Calculated properties

r2SCAN+rVV10 predicts that In<sub>5</sub>HgPt<sub>6</sub> in Imm2 has an average volume per atom of 20 Å³ per atom.
PET-OMAD-S (machine-learned potential) predicts that NaN<sub>3</sub> in R-3m (at p = 5 GPa) has an average volume per atom of 13 Å³ per atom.
DFT-r2SCAN predicts that GaZnAgS<sub>3</sub> in Cm has an average volume per atom of 21 Å³ per atom.
DFT-r2SCAN predicts that Zn<sub>14</sub>Ru<sub>3</sub>Ba<sub>2</sub> in R-3m has an average volume per atom of 17 Å³ per atom.